DFT results

compound, space group, case, functional, remark, result
monoclinic ordered AuGaSe0.5S1.5, Cm, -, DFT (PBEsol), -, CBM effective mass 0.85 m₀
Ni0.75Cu0.25Nb2O6, Pbcn, random mixed crystal, r2SCAN+U, -, ΔH_mix 1.4 meV atom⁻¹; regular solution parameter Ω 0.067 eV per shared site; total spin moment per atom 0.19 μB per atom; ρ 5.62 g/cc; volume in excess of the Vegard's law prediction -0.1 %
CsCaScF6, P-6, -, PET-MAD-S 1.6 (machine-learned potential), without LO-TO splitting, top zone-centre optical mode 447 cm⁻¹
monoclinic calcium actinium silver telluride (CaAcAgTe3), P2_1/m, "antisite Ca on the Ag sublattice, under the most favorable growth conditions for the defect", r2SCAN+rVV10 with HSE06 band edges, -, formation energy with the Fermi level at midgap 1.64 eV
ScNi4Pb, Cmmm, on the lattice of ScNi4Ga, optB86b-vdW, -, density of states N(E) averaged over approximately EF ± 0.2 eV 0.747 states/eV per atom
demicheleite-(I) (BiSI), Pnma, -, r2SCAN+rVV10 and r2SCAN, -, Fröhlich coupling constant α for electrons 1.58; stabilisation energy of the electron polaron 25 meV; polaron mass for electrons 0.50 m₀; ⟨ħω_LO⟩ 16 meV
AgMg2InTe4, I-42m, -, r2SCAN+SOC, -, Seebeck coefficient α at 900 K without doping -450 μV K⁻¹
weberite Na2CuFeF7, C2/c, -, r2SCAN+U, -, average Na Bader charge 0.92 e; average Cu Bader charge 1.46 e; average Fe Bader charge 2.14 e; average F Bader charge -0.78 e
NaZn(SO4)F, C2/c, "(110) surface, ending in O over NaSO, from the bulk band edges", DFT (r2SCAN), -, E_vac − E_VBM 8.2 eV
Ti5In4, I4/mmm, "(110) surface, 21.4 Å film", DFT (LDA), -, electron work function 4.6 eV
monoclinic Mn-Fe-Co-Ni compound Mn6Fe3Co2Ni, Cm, "(001) biaxial strain, ε = +1%", PET-OMAD-S (machine-learned potential), -, average volume per atom 10 Å^3/atom
hexagonal scandium ruthenium phosphide (ScRu6P4), P-6m2, -, DFT (r2SCAN), -, Sc 3d PDOS per atom integrated over occupied states 1.8; centroid of the occupied Sc 3d PDOS (EF = 0) -2.57 eV; Ru 4d PDOS per atom integrated over occupied states 7.3; centroid of the occupied Ru 4d PDOS (EF = 0) -2.87 eV; P 3p PDOS per atom integrated over occupied states 3.4; centroid of the occupied P 3p PDOS (EF = 0) -5.20 eV
monoclinic CuSbTe, C2/c, -, DFT (PBEsol), without LO-TO splitting, top zone-centre optical mode 211 cm⁻¹
TlPu2Br6, P-31m, -, r2SCAN+U, -, average Tl Bader charge 0.75 e; average Pu Bader charge 1.75 e; average Br Bader charge -0.71 e
tetragonal ordered LaZn2Ga0.5Al1.5, P-4m2, -, DFT (r2SCAN), -, Ga 4s PDOS per atom integrated over occupied states 1.3; centroid of the occupied Ga 4s PDOS (EF = 0) -6.43 eV; Ga 4p PDOS per atom integrated over occupied states 2.6; centroid of the occupied Ga 4p PDOS (EF = 0) -2.92 eV; Al 3p PDOS per atom integrated over occupied states 2.7; centroid of the occupied Al 3p PDOS (EF = 0) -2.56 eV
fergusonite LuNbO4, C2/c, "Na substituting for Nb, 1 in 4", hybrid DFT (HSE06), -, ΔE_sub 12.7 eV
rhombohedral gadolinium tungsten oxide (Gd6WO12), R-3, -, DFT (r2SCAN), -, Gd-site μ_spin magnitude (incl. SOC) 6.80 μB
orthorhombic cesium cadmium hydride (Cs2CdH4), Pnma, -, DFT (r2SCAN), -, Vzz(Cd) 1.71 ×10²¹ V/m²; ηQ(Cd) 0.37
monoclinic K3AsO3Se, P2_1/m, -, DFT (r2SCAN), -, CBM effective mass 0.48 m₀
orthorhombic LiAcSiO4, Pnma, -, DFT (r2SCAN), -, average Li Bader charge 0.90 e; average Ac Bader charge 2.37 e; average Si Bader charge 3.29 e; average O Bader charge -1.64 e
hexagonal Ni-Sn compound Ni3Sn, P6_3/mmc, uniaxial strain ε = +1.2% along [1-100], hybrid DFT (HSE06), -, "density of states N(E) averaged over approximately EF ± 0.2 eV 0.324 states/eV per atom; strain energy 1.243 meV atom⁻¹; uniaxial stress (+ tensile, − compressive) 2.617 GPa"
tetragonal Sr3ZnN2O, P4/mmm, -, DFT (r2SCAN), -, "orientation-averaged phonon thermal conductivity at 300 K 5.766 W/(m·K); κL (⊥ c, 300 K) 5.870 W/(m·K); c-axis κ_lat at 300 K 5.559 W/(m·K); direction-averaged lattice contribution to the thermal conductivity at 300 K with every element isotopically pure 5.867 W/(m·K)"
monoclinic Y-Cu-Al compound Y2Cu2Al3, C2/m, -, DFT (r2SCAN), -, bulk modulus B 90 GPa
orthorhombic Hf-Zr-In compound Hf2ZrIn3, Cmmm, -, PET-OMat-S (machine-learned potential), -, bulk modulus B 96 GPa